Computed values

We ran PBEsol on Si2CSn (space group Pmm2) and found that its maximum first-shell bond length around tin is 2.236 Å.